Crystal & Space group & Functional & Remark & Result \\
\hline
Li₂Tl₂STe₃ & C2, No. 5 & HSE & - & cell volume per atom 31 A^3/atom \\
CoNi₃Au₂Sn₈ & Pm, No. 6 & r²SCAN & - & formation energy -0.1 eV atom⁻¹ \\
NaMn(SeO₄)₂ & C2/m, No. 12 & HSE & - & calculated lowest direct bandgap 2.95 eV \\
Ta₂Ni₁₂Si₇ & P-3, No. 147 & LDA & doubtful: it includes the strain energy of another functional's geometry & formation energy -0.6 eV atom⁻¹ \\